Computed values

Crystal  Space group  Theory  Result
orthorhombic BaYNiS₃  No. 63  r2SCAN  V_zz at the Ni nucleus 11.8 ×10²¹ V/m²; EFG asymmetry (Ni) 0.36; Ni NQCC (absolute value) 46.4 MHz; highest-frequency Ni NQR line 23.7 MHz
tetragonal TiTaPdCu  No. 99  r2SCAN  V_zz at the Ti nucleus 1.63 ×10²¹ V/m²; EFG asymmetry (Ti) 0.00; Ti NQCC (absolute value) 9.76 MHz; highest-frequency Ti NQR line 2.09 MHz; V_zz at the Ta nucleus 8.67 ×10²¹ V/m²; EFG asymmetry (Ta) 0.00
orthorhombic Ca₃Pd₂Ga₂  No. 57  r2SCAN  V_zz at the Pd nucleus 10.9 ×10²¹ V/m²; EFG asymmetry (Pd) 0.84; Pd NQCC (absolute value) 174 MHz; highest-frequency Pd NQR line 47.4 MHz
monoclinic C₁₀H₈CdN₂O₂S₂  No. 14  r2SCAN+rVV10  V_zz at the O nucleus 25.7 ×10²¹ V/m²; EFG asymmetry (O) 0.36; O NQCC (absolute value) 15.9 MHz; highest-frequency O NQR line 4.66 MHz; V_zz at the S nucleus 19.6 ×10²¹ V/m²; EFG asymmetry (S) 0.47
monoclinic Y₃CuZn₃  No. 12  r2SCAN  V_zz at the Cu nucleus 4.36 ×10²¹ V/m²; EFG asymmetry (Cu) 0.53; Cu NQCC (absolute value) 23.2 MHz; highest-frequency Cu NQR line 12.1 MHz
orthorhombic Cu₈AlSi₂  No. 71  r2SCAN  V_zz at the Al nucleus -1.49 ×10²¹ V/m²; EFG asymmetry (Al) 0.50; Al NQCC (absolute value) 5.30 MHz; highest-frequency Al NQR line 1.52 MHz; V_zz at the Si nucleus 2.04 ×10²¹ V/m²; EFG asymmetry (Si) 0.86
orthorhombic Pt₂HfSn  No. 63  r2SCAN  V_zz at the Sn nucleus 12.9 ×10²¹ V/m²; EFG asymmetry (Sn) 0.80
double perovskite Cs2AgInF6  Fm-3m  r2SCAN  V_zz at the Cs nucleus 0.00 ×10²¹ V/m²; V_zz at the Ag nucleus 0.00 ×10²¹ V/m²; V_zz at the In nucleus 0.00 ×10²¹ V/m²; V_zz at the F nucleus 9.22 ×10²¹ V/m²; EFG asymmetry (F) 0.00
monoclinic LaHfTaN₃  No. 11  r2SCAN  V_zz at the La nucleus -9.54 ×10²¹ V/m²; EFG asymmetry (La) 0.54; La NQCC (absolute value) 47.5 MHz; highest-frequency La NQR line 9.87 MHz; V_zz at the Hf nucleus -9.64 ×10²¹ V/m²; EFG asymmetry (Hf) 0.66
cubic Cs₄RbU₃O₁₂  No. 229  r2SCAN  V_zz at the Cs nucleus 7.22 ×10²¹ V/m²; EFG asymmetry (Cs) 0.00; Cs NQCC (absolute value) 0.599 MHz; highest-frequency Cs NQR line 0.128 MHz; V_zz at the Rb nucleus 0.00 ×10²¹ V/m²
orthorhombic Ba₄Ni₃CoS₈  No. 38  r2SCAN  V_zz at the Co nucleus 5.32 ×10²¹ V/m²; EFG asymmetry (Co) 0.86; Co NQCC (absolute value) 54.0 MHz; highest-frequency Co NQR line 10.7 MHz
orthorhombic WCoRuIr  No. 47  r2SCAN  V_zz at the W nucleus -5.55 ×10²¹ V/m²